Simulation summary

Y3Sc2GaSe6 (yttrium scandium gallium selenide) (Cm) | MS0 | cell volume: 557.8 Å³ | number of atoms in the cell: 24
Gd4V3O4Se5 (R-3m) | r2SCAN meta-GGA | conventional cell volume (hexagonal axes, Z = 3): 883.2 Å³
Pd2BiTe (palladium bismuth telluride) (P-6m2) | rVV10 | cell volume V (4 atoms): 93.13 Å³
BaScAl intermetallic (I4/mmm) | PET-OMAD-S (machine-learned potential) | volume of the conventional unit cell: 374.9 Å³ | number of atoms in the cell: 12